First-principles data

AlSnS$_2$ in R-3m, rhombohedral by PBEsol (remark: without LO-TO splitting) => highest optical phonon frequency at Γ 427 1/cm
CuAu$_2$In in P4/mmm, tetragonal by HSE06 (remark: doubtful: it includes the strain energy of another functional's geometry) => ΔE$_f$ -0.13 eV per atom
HfZrNi2Ge2 in P-4m2 by r²SCAN => ρ 8.89 g/cc, decomposition energy (negative if stable) 1 meV atom⁻¹, atomization energy per atom 5.68 eV per atom
Be$_2$SeS in I-42d, tetragonal, substitutional N on the Se site, in the growth regime where the defect forms most readily by r2SCAN with HSE06 band edges => defect formation energy at the valence band maximum (q = 0) 2.83 eV, defect formation energy at the valence band maximum (q = -1) 2.97 eV
Nb$_{10}$Sn$_3$Ge$_3$ in Fmm2, orthorhombic by r²SCAN => real dielectric function ε$_1$(633 nm) 1.6, absorptive part ε$_2$ of the complex permittivity for 633 nm light 23
CoAuSn in I4/mmm, tetragonal by PBEsol (remark: without LO-TO splitting) => highest optical phonon frequency at Γ 223 1/cm
Mo$_2$Al$_{13}$ in P-1, triclinic by r²SCAN => molybdenum electric field gradient (V$_{zz}$) 4.34 ×10²¹ V/m², asymmetry parameter of the electric field gradient at Mo 0.81, magnitude of the Mo quadrupole coupling constant 2.31 MHz, highest nuclear quadrupole resonance frequency of molybdenum 0.630 MHz
CdMn$_3$I$_8$ in R-3m, rhombohedral by r2SCAN+U+rVV10 => average net Bader charge per Cd atom 0.90 e, average net Bader charge per Mn atom 1.22 e, average net Bader charge per I atom -0.57 e
Fd-3m YIr2(100) on C2221 Y3TaO7(010) by r2SCAN+rVV10 => smallest cross-interface atomic separation 2.21 angstrom, interface dipole potential 0.65 eV
In$_2$Sn$_3$S$_7$ in P2$_1$/m, monoclinic by r²SCAN => second-order elastic constant C$_{46}$ -6.4 GPa
ScZnGaAl in Pmmm, orthorhombic by r2SCAN+rVV10 => density of states N(E) averaged over approximately E$_F$ ± 0.4 eV 0.290 states/eV per atom
P-3m1 CaMg2N2(0001) on 4H SiC(0001)A by r2SCAN+rVV10 => smallest cross-interface atomic separation 1.83 angstrom